DFT results

CoFeSe₄ (P2₁/c) by r2SCAN => density 7.21 g/cm³, cohesive energy 3.53 eV/atom, states at Fermi level 0.28 per eV per atom
Cu2O (Pn-3m), -1% biaxial strain in the (001) plane by PBEsol => density 6.285 g/cm³, mean distance to the nearest neighbour 1.831 Å, shortest distance from O to its first shell of neighbours 1.831 Å, longest distance from O to its first shell of neighbours 1.831 Å, strain normal to the (001) plane 1.778 %; vs measured: unstrained Cu2O (cubic, Pn-3m): density = 6 g/cm³
hexagonal BiNa₃ (P6₃/mmc) by r2SCAN => density 3.75 g/cm³, cohesive energy 1.89 eV/atom; vs measured: density = 3.7 g/cm³ (hexagonal, calculated density)
MnFeSi (P-3m1) by r2SCAN => density 6.57 g/cm³, cohesive energy 4.45 eV/atom, states at Fermi level 0.447 per eV per atom
Au₂LiSc (Fm3̄m) by r2SCAN => density 10.63 g/cm³, energy above competing phases 8 meV/atom, cohesive energy 3.83 eV/atom, states at Fermi level 0.60 per eV per atom
CuI₂O₂Rb₄ (Fmmm) by r2SCAN+rVV10 => density 3.99 g/cm³, energy above competing phases 52 meV/atom, cohesive energy 3.16 eV/atom
CuY (Cmcm) by r2SCAN => density 5.88 g/cm³, energy above competing phases 11 meV/atom, cohesive energy 4.24 eV/atom, states at Fermi level 0.83 per eV per atom
AlBLi₂S₄ (I4̄) by r2SCAN => density 2.15 g/cm³, energy above competing phases 26 meV/atom, cohesive energy 4.26 eV/atom